{"compound": "InPt3Ca2Ge4", "space_group": "P-4m2", "method": "r2SCAN", "average Bader volume per Ca atom [Å^3]": 14.0, "average Bader volume per Pt atom [Å^3]": 25.4, "average Bader volume per In atom [Å^3]": 19.4, "average Bader volume per Ge atom [Å^3]": 18.2}
{"compound": "CuNi4W", "space_group": "C2/m", "method": "r2SCAN", "average Bader volume per W atom [Å^3]": 13.7, "average Bader volume per Ni atom [Å^3]": 11.0, "average Bader volume per Cu atom [Å^3]": 10.7}